{"compound": "BeCd2ZnSe4", "space_group": "R3m, No. 160", "method": "r2SCAN+D3(BJ)", "hole effective mass (harmonic mean over directions) [m_0]": 0.339}
{"compound": "KYPo2", "space_group": "P63/mmc, No. 194", "method": "r2SCAN", "hole effective mass (harmonic mean over directions) [m_0]": 0.337}
{"compound": "Cs2ScCl5", "space_group": "P4/mmm, No. 123", "method": "PBEsol", "remark": "doubtful", "hole effective mass (harmonic mean over directions) [m_0]": 1.644}
{"compound": "Sc2Se3", "space_group": "R-3m, No. 166", "method": "TASK", "hole effective mass (harmonic mean over directions) [m_0]": 0.805}
{"compound": "CaLa2SnO6", "space_group": "R3", "method": "r2SCAN", "hole effective mass (harmonic mean over directions) [m_0]": 1.433, "Hill-averaged shear modulus GH [GPa]": 54.13, "Hill-averaged Young's modulus [GPa]": 138.8, "C11 [GPa]": 237.7, "C12 [GPa]": 115.9}
{"compound": "Ba3B2Sn3O12", "space_group": "P-62m, No. 189", "method": "LDA", "remark": "doubtful", "hole effective mass (harmonic mean over directions) [m_0]": 2.323}
{"compound": "AgBC4N4", "space_group": "P-43m, No. 215", "method": "BLYP", "remark": "doubtful", "hole effective mass (harmonic mean over directions) [m_0]": 5.162}
{"compound": "Li2CdSiTe4", "space_group": "I-42m, No. 121", "method": "PBEsol+D3(BJ)", "hole effective mass (harmonic mean over directions) [m_0]": 0.349, "Hill-averaged shear modulus GH [GPa]": 11.76, "Hill-averaged Young's modulus [GPa]": 31.98, "C11 [GPa]": 51.56, "C12 [GPa]": 36.75}
{"compound": "Ga4Se3S", "space_group": "P63mc, No. 186", "system": "under 6 GPa", "method": "AK13", "hole effective mass (harmonic mean over directions) [m_0]": 0.389}
{"compound": "CdZrN2", "space_group": "R-3m, No. 166", "method": "r2SCAN+SOC", "remark": "doubtful", "hole effective mass (harmonic mean over directions) [m_0]": 0.616}
{"compound": "RbHg2ScTe4", "space_group": "I222", "method": "rev-vdW-DF2", "hole effective mass (harmonic mean over directions) [m_0]": 1.123}
{"compound": "RbTaP2O8", "space_group": "C2/m, No. 12", "system": "uniaxial strain ∥ [001]: +1.5%", "method": "HSE06", "remark": "doubtful", "hole effective mass (harmonic mean over directions) [m_0]": 3.599}
{"compound": "Ag5BrI4", "space_group": "I4/mmm, No. 139", "method": "PBEsol", "hole effective mass (harmonic mean over directions) [m_0]": 0.451, "Hill-averaged shear modulus GH [GPa]": 13.38, "Hill-averaged Young's modulus [GPa]": 36.69, "C11 [GPa]": 64.20, "C12 [GPa]": 43.31}
{"compound": "MgCd4Se2Te3", "space_group": "I-4m2, No. 119", "method": "r2SCAN", "hole effective mass (harmonic mean over directions) [m_0]": 0.289}
{"compound": "Ba4Si2N4Br2ICl", "space_group": "P1, No. 1", "system": "fixed Ba4C2N4Br2ICl cell", "method": "r2SCAN", "remark": "doubtful", "hole effective mass (harmonic mean over directions) [m_0]": 4.015}
{"compound": "YScN2", "space_group": "P3m1, No. 156", "method": "r2SCAN+SOC", "hole effective mass (harmonic mean over directions) [m_0]": 0.397}